Calculated properties

Zr6IrN [P-1]
functional: r2SCAN meta-GGA
unit cell volume: 154.9 Å³
number of atoms in the cell: 8

Ba2CoNpO6 [Fm-3m]
functional: r2SCAN+U
unit cell volume: 581.6 Å³
number of atoms in the cell: 40
volume per atom: 14.54 Å³